Q: What does r²SCAN+rVV10 give for amorphous Ge-Sb-Se (34 at.% Sb and 32 at.% Se, balance Ge) (remark: a learned potential made the glass)?
A: The harmonic heat capacity (100 K) is 0.200 J/(g K), the harmonic heat capacity (150 K) is 0.234 J/(g K), the harmonic heat capacity (200 K) is 0.249 J/(g K), the harmonic heat capacity (250 K) is 0.257 J/(g K), the harmonic heat capacity (300 K) is 0.262 J/(g K) and the harmonic heat capacity (400 K) is 0.267 J/(g K).

Task: estimate the r²SCAN+rVV10 result for amorphous tantalum titanium oxide (Ta<sub>0.87</sub>Ti<sub>0.13</sub>O<sub>2.435</sub>) (remark: a learned potential made the glass).
Answer: harmonic heat capacity (100 K) 0.132 J/(g K), harmonic heat capacity (150 K) 0.195 J/(g K), harmonic heat capacity (200 K) 0.245 J/(g K), harmonic heat capacity (250 K) 0.282 J/(g K), harmonic heat capacity (300 K) 0.311 J/(g K) and harmonic heat capacity (400 K) 0.349 J/(g K)

Task: estimate the r²SCAN+rVV10 result for amorphous Ge13Sn13Si11Te63 (remark: a learned potential made the glass).
Answer: harmonic heat capacity (100 K) 0.177 J/(g K), harmonic heat capacity (150 K) 0.200 J/(g K), harmonic heat capacity (200 K) 0.211 J/(g K), harmonic heat capacity (250 K) 0.217 J/(g K), harmonic heat capacity (300 K) 0.221 J/(g K) and harmonic heat capacity (400 K) 0.225 J/(g K)

Q: What does DFT (r2SCAN) give for amorphous Zr62Si38 (remark: a learned potential made the glass)?
A: The harmonic heat capacity (100 K) is 0.202 J/(g K), the harmonic heat capacity (150 K) is 0.269 J/(g K), the harmonic heat capacity (200 K) is 0.305 J/(g K), the harmonic heat capacity (250 K) is 0.326 J/(g K), the harmonic heat capacity (300 K) is 0.338 J/(g K) and the harmonic heat capacity (400 K) is 0.352 J/(g K).

Q: What does r²SCAN+rVV10 give for amorphous Si52Sr35Al13 oxide (remark: a learned potential made the glass)?
A: The harmonic heat capacity (500 K) is 0.722 J/(g K) and the harmonic heat capacity (600 K) is 0.758 J/(g K).

Q: What does DFT (r2SCAN) give for amorphous Fe-Sn (26 at.% Sn, balance Fe) (remark: a learned potential made the glass; some cells are partly ordered)?
A: The harmonic heat capacity (500 K) is 0.337 J/(g K) and the harmonic heat capacity (600 K) is 0.339 J/(g K).

Q: What does r²SCAN+rVV10 give for amorphous HfSiON (23.3 at.% Hf, 14.3 at.% Si, 36.8 at.% O and 25.6 at.% N) (remark: a learned potential made the glass)?
A: The harmonic heat capacity (100 K) is 0.122 J/(g K), the harmonic heat capacity (150 K) is 0.184 J/(g K), the harmonic heat capacity (200 K) is 0.235 J/(g K), the harmonic heat capacity (250 K) is 0.277 J/(g K), the harmonic heat capacity (300 K) is 0.310 J/(g K) and the harmonic heat capacity (400 K) is 0.355 J/(g K).

Q: What does DFT (r2SCAN) give for amorphous Co-B-Al-Fe (24 at.% B, 20 at.% Al and 15 at.% Fe, balance Co) (remark: a learned potential made the glass)?
A: The harmonic heat capacity (500 K) is 0.568 J/(g K) and the harmonic heat capacity (600 K) is 0.581 J/(g K).

Q: What does r²SCAN+rVV10 give for amorphous Si<sub>0.495</sub>C<sub>0.505</sub>:H (7 at.% H, density 2.418 g/cm³) (remark: a learned potential made the glass; the glass is under strong stress)?
A: The harmonic heat capacity (500 K) is 1.06 J/(g K) and the harmonic heat capacity (600 K) is 1.13 J/(g K).

Task: estimate the r²SCAN+rVV10 result for amorphous As-Se-Ge (33 at.% Se and 21 at.% Ge, balance As) (remark: a learned potential made the glass).
Answer: harmonic heat capacity (500 K) 0.322 J/(g K) and harmonic heat capacity (600 K) 0.324 J/(g K)

Task: estimate the DFT (r2SCAN) result for amorphous Ti69N31 (remark: a learned potential made the glass; some cells are partly ordered).
Answer: harmonic heat capacity (100 K) 0.226 J/(g K), harmonic heat capacity (150 K) 0.352 J/(g K), harmonic heat capacity (200 K) 0.439 J/(g K), harmonic heat capacity (250 K) 0.498 J/(g K), harmonic heat capacity (300 K) 0.538 J/(g K) and harmonic heat capacity (400 K) 0.587 J/(g K)

Q: What does r²SCAN+rVV10 give for amorphous silicon barium oxide (Ba/(Si+Ba) = 0.29) (remark: a learned potential made the glass)?
A: The harmonic heat capacity (500 K) is 0.634 J/(g K) and the harmonic heat capacity (600 K) is 0.669 J/(g K).

Q: What does r²SCAN+rVV10 give for amorphous silicon aluminum zirconium oxide (Al/(Si+Al+Zr) = 0.19, Zr/(Si+Al+Zr) = 0.13) (remark: a learned potential made the glass; the cells have voids)?
A: The harmonic heat capacity (500 K) is 0.872 J/(g K) and the harmonic heat capacity (600 K) is 0.925 J/(g K).

Q: What does DFT (r2SCAN) give for amorphous W76P24 (remark: a learned potential made the glass)?
A: The harmonic heat capacity (100 K) is 0.104 J/(g K), the harmonic heat capacity (150 K) is 0.129 J/(g K), the harmonic heat capacity (200 K) is 0.143 J/(g K), the harmonic heat capacity (250 K) is 0.151 J/(g K), the harmonic heat capacity (300 K) is 0.156 J/(g K) and the harmonic heat capacity (400 K) is 0.162 J/(g K).

Task: estimate the r²SCAN+rVV10 result for amorphous Si<sub>0.929</sub>N<sub>0.071</sub>:H (16 at.% H, density 2.285 g/cm³) (remark: a learned potential made the glass).
Answer: harmonic heat capacity (500 K) 0.921 J/(g K) and harmonic heat capacity (600 K) 0.957 J/(g K)

Task: estimate the DFT (r2SCAN) result for amorphous Fe-B-Nb-Ge (18 at.% B, 7 at.% Nb and 6 at.% Ge, balance Fe) (remark: a learned potential made the glass).
Answer: harmonic heat capacity (100 K) 0.223 J/(g K), harmonic heat capacity (150 K) 0.314 J/(g K), harmonic heat capacity (200 K) 0.367 J/(g K), harmonic heat capacity (250 K) 0.399 J/(g K), harmonic heat capacity (300 K) 0.420 J/(g K) and harmonic heat capacity (400 K) 0.445 J/(g K)

Task: estimate the DFT (r2SCAN) result for amorphous Co-Hf-B (14 at.% Hf and 11 at.% B, balance Co) (remark: a learned potential made the glass).
Answer: harmonic heat capacity (500 K) 0.340 J/(g K) and harmonic heat capacity (600 K) 0.344 J/(g K)

Q: What does r²SCAN+rVV10 give for amorphous ITZO (Zn:Sn:In = 75:20:5) (remark: a learned potential made the glass)?
A: The harmonic heat capacity (500 K) is 0.516 J/(g K) and the harmonic heat capacity (600 K) is 0.530 J/(g K).

Q: What does r²SCAN+rVV10 give for amorphous Sn54Zn31Zr8In7 oxide (remark: a learned potential made the glass)?
A: The harmonic heat capacity (100 K) is 0.175 J/(g K), the harmonic heat capacity (150 K) is 0.258 J/(g K), the harmonic heat capacity (200 K) is 0.322 J/(g K), the harmonic heat capacity (250 K) is 0.370 J/(g K), the harmonic heat capacity (300 K) is 0.404 J/(g K) and the harmonic heat capacity (400 K) is 0.448 J/(g K).

Q: What does r²SCAN+rVV10 give for amorphous niobium tantalum hafnium oxide (Ta/(Nb+Ta+Hf) = 0.33, Hf/(Nb+Ta+Hf) = 0.22) (remark: a learned potential made the glass)?
A: The harmonic heat capacity (100 K) is 0.150 J/(g K), the harmonic heat capacity (150 K) is 0.222 J/(g K), the harmonic heat capacity (200 K) is 0.277 J/(g K), the harmonic heat capacity (250 K) is 0.319 J/(g K), the harmonic heat capacity (300 K) is 0.351 J/(g K) and the harmonic heat capacity (400 K) is 0.392 J/(g K).

Task: estimate the DFT (r2SCAN) result for amorphous Fe-B-Zr (13 at.% B and 11 at.% Zr, balance Fe) (remark: a learned potential made the glass).
Answer: harmonic heat capacity (100 K) 0.229 J/(g K), harmonic heat capacity (150 K) 0.314 J/(g K), harmonic heat capacity (200 K) 0.362 J/(g K), harmonic heat capacity (250 K) 0.391 J/(g K), harmonic heat capacity (300 K) 0.409 J/(g K) and harmonic heat capacity (400 K) 0.429 J/(g K)

Task: estimate the r²SCAN+rVV10 result for amorphous HfAlZrON (19.5 at.% Hf, 11.5 at.% Al, 8.8 at.% Zr, 33.1 at.% O and 27.1 at.% N) (remark: a learned potential made the glass).
Answer: harmonic heat capacity (100 K) 0.129 J/(g K), harmonic heat capacity (150 K) 0.197 J/(g K), harmonic heat capacity (200 K) 0.253 J/(g K), harmonic heat capacity (250 K) 0.296 J/(g K), harmonic heat capacity (300 K) 0.329 J/(g K) and harmonic heat capacity (400 K) 0.372 J/(g K)

Q: What does r²SCAN+rVV10 give for amorphous Ge<sub>2</sub>As<sub>5</sub>Te<sub>3</sub> (remark: a learned potential made the glass)?
A: The harmonic heat capacity (500 K) is 0.272 J/(g K) and the harmonic heat capacity (600 K) is 0.273 J/(g K).

Task: estimate the r²SCAN+rVV10 result for amorphous silicon lanthanum zirconium oxide (La/(Si+La+Zr) = 0.25, Zr/(Si+La+Zr) = 0.06) (remark: a learned potential made the glass).
Answer: harmonic heat capacity (100 K) 0.215 J/(g K), harmonic heat capacity (150 K) 0.319 J/(g K), harmonic heat capacity (200 K) 0.402 J/(g K), harmonic heat capacity (250 K) 0.469 J/(g K), harmonic heat capacity (300 K) 0.524 J/(g K) and harmonic heat capacity (400 K) 0.605 J/(g K)

Task: estimate the r²SCAN+rVV10 result for amorphous B55Si24N21 at 2.446 g/cm³ (remark: a learned potential made the glass; the alloy has partly unmixed).
Answer: harmonic heat capacity (100 K) 0.221 J/(g K), harmonic heat capacity (150 K) 0.418 J/(g K), harmonic heat capacity (200 K) 0.603 J/(g K), harmonic heat capacity (250 K) 0.765 J/(g K), harmonic heat capacity (300 K) 0.900 J/(g K) and harmonic heat capacity (400 K) 1.10 J/(g K)

Q: What does DFT (r2SCAN) give for amorphous Fe78P22 (remark: a learned potential made the glass)?
A: The harmonic heat capacity (100 K) is 0.251 J/(g K), the harmonic heat capacity (150 K) is 0.346 J/(g K), the harmonic heat capacity (200 K) is 0.398 J/(g K), the harmonic heat capacity (250 K) is 0.428 J/(g K), the harmonic heat capacity (300 K) is 0.447 J/(g K) and the harmonic heat capacity (400 K) is 0.467 J/(g K).

Task: estimate the r²SCAN+rVV10 result for amorphous IGO (Ga:In = 64:36) (remark: a learned potential made the glass).
Answer: harmonic heat capacity (100 K) 0.186 J/(g K), harmonic heat capacity (150 K) 0.274 J/(g K), harmonic heat capacity (200 K) 0.342 J/(g K), harmonic heat capacity (250 K) 0.393 J/(g K), harmonic heat capacity (300 K) 0.430 J/(g K) and harmonic heat capacity (400 K) 0.479 J/(g K)

Q: What does r²SCAN+rVV10 give for amorphous Si<sub>0.871</sub>C<sub>0.054</sub>N<sub>0.075</sub>:H (7 at.% H, density 2.258 g/cm³) (remark: a learned potential made the glass)?
A: The harmonic heat capacity (500 K) is 0.890 J/(g K) and the harmonic heat capacity (600 K) is 0.922 J/(g K).

Q: What does r²SCAN+rVV10 give for amorphous silicon aluminum phosphorus oxide (Al/(Si+Al+P) = 0.32, P/(Si+Al+P) = 0.19) (remark: a learned potential made the glass)?
A: The harmonic heat capacity (500 K) is 0.974 J/(g K) and the harmonic heat capacity (600 K) is 1.04 J/(g K).

Q: What does r²SCAN+rVV10 give for amorphous As-Ge-Te-Se (28 at.% Ge, 24 at.% Te and 7 at.% Se, balance As) (remark: a learned potential made the glass)?
A: The harmonic heat capacity (100 K) is 0.203 J/(g K), the harmonic heat capacity (150 K) is 0.241 J/(g K), the harmonic heat capacity (200 K) is 0.258 J/(g K), the harmonic heat capacity (250 K) is 0.268 J/(g K), the harmonic heat capacity (300 K) is 0.273 J/(g K) and the harmonic heat capacity (400 K) is 0.279 J/(g K).

Task: estimate the r²SCAN+rVV10 result for amorphous C58H32B10 at 2.536 g/cm³ (remark: a learned potential made the glass; the glass is under strong stress).
Answer: harmonic heat capacity (100 K) 0.104 J/(g K), harmonic heat capacity (150 K) 0.250 J/(g K), harmonic heat capacity (200 K) 0.429 J/(g K), harmonic heat capacity (250 K) 0.625 J/(g K), harmonic heat capacity (300 K) 0.826 J/(g K) and harmonic heat capacity (400 K) 1.21 J/(g K)

Q: What does DFT (r2SCAN) give for amorphous Ca<sub>4</sub>Al (remark: a learned potential made the glass)?
A: The harmonic heat capacity (100 K) is 0.492 J/(g K), the harmonic heat capacity (150 K) is 0.575 J/(g K), the harmonic heat capacity (200 K) is 0.612 J/(g K), the harmonic heat capacity (250 K) is 0.630 J/(g K), the harmonic heat capacity (300 K) is 0.641 J/(g K) and the harmonic heat capacity (400 K) is 0.651 J/(g K).